Calculated properties

Formula; Symmetry; Theory; Result
β-lutetium orthoborate (LuBO3); -; DFT (r2SCAN); "S_vib(50 K) 7.0 J/(mol K); S_vib(100 K) 24.5 J/(mol K); S_vib(200 K) 59.0 J/(mol K); S_vib(298 K) 88.0 J/(mol K); S_vib(600 K) 154.0 J/(mol K); S_vib(1000 K) 211.5 J/(mol K)"
Y-Cu-Ag-Al compound Y4Cu2AgAl; R-3m; DFT (r2SCAN); "E above hull 42 meV per atom; cohesive energy 4.12 eV per atom; DOS(EF) 0.65 per eV per atom; bare Sommerfeld coefficient 12.16 mJ/(mol K²); density ρ 5.72 g/cm³"